- intermetallic Er6MnBi2 (P-62m): r2SCAN+rVV10 formation energy relative to the convex hull 0.0 meV atom⁻¹, density of states at the Fermi energy 0.38 per eV per atom, bare Sommerfeld coefficient 8.19 mJ/(mol K²), ρ_calc 9.99 g cm⁻³, total magnetic moment μ_tot excluding 4f electrons 0.97 μB per formula unit, DFT+SOC formation energy -0.545 eV/atom
- barite (barium sulphate) (BaSO4): r2SCAN meta-GGA constant-volume heat capacity at 50 K 31.2 J/(mol K), constant-volume heat capacity at 100 K 57.6 J/(mol K), constant-volume heat capacity at 200 K 83.4 J/(mol K), constant-volume heat capacity at 298 K 101.4 J/(mol K), constant-volume heat capacity at 600 K 129.6 J/(mol K), constant-volume heat capacity at 1000 K 141.0 J/(mol K); vs experimental value: heat capacity 105.54 J/(mol K) (273 K)
- AgBiOTe (P4/nmm): r2SCAN meta-GGA constant-volume heat capacity at 50 K 48.4 J/(mol K), constant-volume heat capacity at 100 K 72.0 J/(mol K), constant-volume heat capacity at 200 K 89.2 J/(mol K), constant-volume heat capacity at 298 K 94.4 J/(mol K), constant-volume heat capacity at 600 K 98.4 J/(mol K), constant-volume heat capacity at 1000 K 99.2 J/(mol K)
- intermetallic Ta3Mo13 (Amm2): r2SCAN meta-GGA formation energy relative to the convex hull 18 meV atom⁻¹, energy of cohesion 6.16 eV/atom, density of states at the Fermi energy 0.48 per eV per atom, bare Sommerfeld coefficient 18.2 mJ/(mol K²), ρ_calc 11.59 g cm⁻³, DFT+SOC formation energy -0.093 eV/atom
- glassy Si0.28C0.54N0.18 (2.683 g/cm3): r2SCAN+rVV10 (remark: a learned potential made the glass; the alloy has partly unmixed) vibrational entropy at 300 K 1.014 k_B per atom, zero-point vibrational energy 126 meV atom⁻¹
- intermetallic MgCuAgIn (F-43m): r2SCAN meta-GGA formation energy relative to the convex hull 52 meV atom⁻¹, energy of cohesion 2.82 eV/atom, density of states at the Fermi energy 0.20 per eV per atom, bare Sommerfeld coefficient 1.84 mJ/(mol K²), ρ_calc 7.48 g cm⁻³
- vanadium rhodium silicide VRhSi (Pnma): r2SCAN meta-GGA formation energy relative to the convex hull 0.0 meV atom⁻¹, energy of cohesion 5.69 eV/atom, density of states at the Fermi energy 0.72 per eV per atom, bare Sommerfeld coefficient 5.07 mJ/(mol K²), ρ_calc 7.32 g cm⁻³
- intermetallic Sc2MgAg3 (P-3m1): r2SCAN meta-GGA formation energy relative to the convex hull 4 meV atom⁻¹, energy of cohesion 3.32 eV/atom, density of states at the Fermi energy 0.63 per eV per atom, bare Sommerfeld coefficient 8.88 mJ/(mol K²), ρ_calc 6.29 g cm⁻³
- CoSn2 with Sb on 8 of 16 Sn sites: r2SCAN meta-GGA (remark: it fails the test of stability) volume change vs. the unreacted elements -20.1 %, ΔHf 0.143 eV/atom, energy with respect to the most stable combination of other phases 0.22 eV/atom
- intermetallic Ba4Au3In (Pmm2): r2SCAN meta-GGA formation energy relative to the convex hull 43 meV atom⁻¹, energy of cohesion 3.30 eV/atom, density of states at the Fermi energy 0.64 per eV per atom, bare Sommerfeld coefficient 12.00 mJ/(mol K²), ρ_calc 7.35 g cm⁻³, DFT+SOC formation energy -0.691 eV/atom
- glassy Ge0.51Ti0.49O2: r2SCAN+rVV10 (remark: a learned potential made the glass) vibrational entropy at 300 K 2.18 k_B per atom, zero-point vibrational energy 77.6 meV atom⁻¹
- intermetallic HfTiPdAu (P4mm): r2SCAN meta-GGA formation energy relative to the convex hull 72 meV atom⁻¹, energy of cohesion 5.22 eV/atom, density of states at the Fermi energy 0.53 per eV per atom, bare Sommerfeld coefficient 4.96 mJ/(mol K²), ρ_calc 12.59 g cm⁻³, DFT+SOC formation energy -0.591 eV/atom
- nickel palladium selenide NiPd4Se (C2/m): PBEsol+DMFT Sommerfeld coefficient γ 21.720 mJ/(mol K²)
- intermetallic Sc6Rh2Pd (Fmmm): r2SCAN meta-GGA formation energy relative to the convex hull 72 meV atom⁻¹, energy of cohesion 4.99 eV/atom, density of states at the Fermi energy 0.55 per eV per atom, bare Sommerfeld coefficient 11.70 mJ/(mol K²), ρ_calc 5.49 g cm⁻³
- intermetallic Y2CuGa3 (P3m1): r2SCAN meta-GGA formation energy relative to the convex hull 1 meV atom⁻¹, energy of cohesion 4.12 eV/atom, density of states at the Fermi energy 0.20 per eV per atom, bare Sommerfeld coefficient 2.82 mJ/(mol K²), ρ_calc 6.31 g cm⁻³
- MnUO4 (manganese monouranate) (Imma): r2SCAN+U S_vib at 50 K 10.8 J/(mol K), S_vib at 100 K 36.0 J/(mol K), S_vib at 200 K 90.6 J/(mol K), S_vib at 298 K 135.6 J/(mol K), S_vib at 600 K 228.6 J/(mol K), S_vib at 1000 K 302.4 J/(mol K)
- Y2O2(CN2) (yttrium dioxymonocyanamide) (P6_3/mmc): r2SCAN meta-GGA constant-volume heat capacity at 50 K 14.7 J/(mol K), constant-volume heat capacity at 100 K 52.5 J/(mol K), constant-volume heat capacity at 200 K 101.5 J/(mol K), constant-volume heat capacity at 298 K 126.0 J/(mol K), constant-volume heat capacity at 600 K 153.3 J/(mol K), constant-volume heat capacity at 1000 K 164.5 J/(mol K)
- intermetallic Sr2NiRhIn4 (Amm2): r2SCAN meta-GGA formation energy relative to the convex hull 27 meV atom⁻¹, energy of cohesion 3.42 eV/atom, density of states at the Fermi energy 0.47 per eV per atom, bare Sommerfeld coefficient 8.96 mJ/(mol K²), ρ_calc 6.94 g cm⁻³
- copper scandium telluride CuSc5Te8 (F-43m): r2SCAN+rVV10 S_vib at 50 K 92 J/(mol K), S_vib at 100 K 232 J/(mol K), S_vib at 200 K 434 J/(mol K), S_vib at 298 K 566 J/(mol K), S_vib at 600 K 804 J/(mol K), S_vib at 1000 K 981 J/(mol K)
- intermetallic Ti3Nb2Ir (Cmmm): r2SCAN meta-GGA formation energy relative to the convex hull 49 meV atom⁻¹, energy of cohesion 6.03 eV/atom, density of states at the Fermi energy 1.03 per eV per atom, bare Sommerfeld coefficient 14.52 mJ/(mol K²), ρ_calc 8.83 g cm⁻³, DFT+SOC formation energy -0.361 eV/atom
- intermetallic MgIn12Ga7 (R-3): r2SCAN meta-GGA energy of cohesion 2.49 eV/atom, density of states at the Fermi energy 0.40 per eV per atom, bare Sommerfeld coefficient 18.8 mJ/(mol K²), ρ_calc 6.68 g cm⁻³
- intermetallic Pd3NiZn2 (Cmmm): PBEsol+DMFT Sommerfeld coefficient γ 27.090 mJ/(mol K²)
- CaPd2Zn10 (Fmmm): r2SCAN meta-GGA formation energy relative to the convex hull 64 meV atom⁻¹, energy of cohesion 2.21 eV/atom, density of states at the Fermi energy 0.35 per eV per atom, bare Sommerfeld coefficient 10.8 mJ/(mol K²), ρ_calc 7.36 g cm⁻³
- SrPt4ZnSb (R-3): r2SCAN meta-GGA formation energy relative to the convex hull 19 meV atom⁻¹, energy of cohesion 4.78 eV/atom, density of states at the Fermi energy 0.21 per eV per atom, bare Sommerfeld coefficient 3.50 mJ/(mol K²), ρ_calc 13.47 g cm⁻³, DFT+SOC formation energy -0.669 eV/atom
- ordered W0.125Mo0.875 (R-3m): r2SCAN meta-GGA formation energy relative to the convex hull 1 meV atom⁻¹, energy of cohesion 5.92 eV/atom, density of states at the Fermi energy 0.49 per eV per atom, bare Sommerfeld coefficient 1.16 mJ/(mol K²), ρ_calc 11.33 g cm⁻³, DFT+SOC formation energy 0.002 eV/atom
- intermetallic YGa (Cmcm): GGA-PBEsol lowest ω_opt(Γ) (< 0 if imaginary) 97.67 1/cm, linear CTE α_avg (300 K) 10.68 10⁻⁶/K, Gruneisen gamma at room temperature 1.325, heat capacity at room temperature under constant pressure 49.90 J/(mol K), S_298.15 76.78 J/(mol K)
- HfNbCAs (P6_3mc): r2SCAN meta-GGA formation energy relative to the convex hull 0.0 meV atom⁻¹, energy of cohesion 6.77 eV/atom, density of states at the Fermi energy 0.16 per eV per atom, bare Sommerfeld coefficient 1.52 mJ/(mol K²), ρ_calc 9.92 g cm⁻³, DFT+SOC formation energy -0.953 eV/atom
- V2Mn4GeSi (P4/mmm), ordering with P4/mmm symmetry, 67% of pairs unlike: PBEsol+DMFT Sommerfeld coefficient γ 34.256 mJ/(mol K²)
- HfZrCSe (P-3m1): r2SCAN meta-GGA formation energy relative to the convex hull 1 meV atom⁻¹, energy of cohesion 6.90 eV/atom, density of states at the Fermi energy 0.17 per eV per atom, bare Sommerfeld coefficient 1.60 mJ/(mol K²), ρ_calc 9.26 g cm⁻³, DFT+SOC formation energy -1.347 eV/atom
- Sr3In4Pb (Cmcm): r2SCAN meta-GGA formation energy relative to the convex hull 14 meV atom⁻¹, energy of cohesion 2.86 eV/atom, density of states at the Fermi energy 0.19 per eV per atom, bare Sommerfeld coefficient 3.52 mJ/(mol K²), ρ_calc 6.10 g cm⁻³, DFT+SOC formation energy -0.643 eV/atom
- calcium hafnium zirconium arsenide Ca3HfZr2As6 (C2/m): r2SCAN meta-GGA formation energy relative to the convex hull 0.0 meV atom⁻¹, energy of cohesion 4.82 eV/atom, density of states at the Fermi energy 0.12 per eV per atom, bare Sommerfeld coefficient 3.2 mJ/(mol K²), ρ_calc 5.60 g cm⁻³, DFT+SOC formation energy -1.391 eV/atom
- calcium rhodium platinum antimonide Ca2RhPt3Sb4 (P-4m2): r2SCAN meta-GGA formation energy relative to the convex hull 105 meV atom⁻¹, energy of cohesion 4.43 eV/atom, density of states at the Fermi energy 0.58 per eV per atom, bare Sommerfeld coefficient 13.6 mJ/(mol K²), ρ_calc 9.31 g cm⁻³, DFT+SOC formation energy -0.728 eV/atom